DFT (LDA) gives 2H-Ge a volume of the unit cell (4 atoms) of 90.92 Å³.
rev-vdW-DF2 gives HfSnZr2S8 (P2/m) a volume of the conventional unit cell of 269.6 Å³ and a number of atoms in the cell of 12.
r2SCAN+rVV10 gives orthorhombic NaBr·H2O (No. 51) a volume of the unit cell (10 atoms) of 154.3 Å³.
rev-vdW-DF2 gives hexagonal Ni3GeS2 (No. 194) a unit cell volume of 180.6 Å³ and a number of formula units Z of 2.
rVV10 predicts that trigonal Ti2S2SeTe (No. 156) has a unit cell volume of 135.4 Å³ and a number of formula units Z of 1.
r2SCAN+rVV10 gives claudetite (As2O3) (P21/c) a unit cell volume (Z = 4) of 306.4 Å³.
r2SCAN+rVV10 gives C15H10F3NO2 (P21) a conventional cell volume of 588.4 Å³, a number of formula units Z of 2 and a volume per atom of 9.490 Å³.
DFT-PBEsol gives AlB2-type VB2 (No. 191) a conventional cell volume of 23.03 Å³ and a number of formula units Z of 1.
HISS+SOC predicts that MgPt2In (I4/mmm) has a unit cell volume of 130.0 Å³ and a number of atoms in the cell of 8.
DFT-r2SCAN predicts that tetragonal IrRhNi4Al6 (No. 107) has a volume of the unit cell (Z = 2) of 297.0 Å³.
DFT-r2SCAN predicts that Au3Zn (R2) has a cell volume V (Z = 8) of 531.8 Å³ and a volume per atom of 16.62 Å³.
DFT-PBEsol predicts that La2ZnCd3 (P-6m2) has a volume of the unit cell (6 atoms) of 146.3 Å³ and a volume per atom of 24.38 Å³.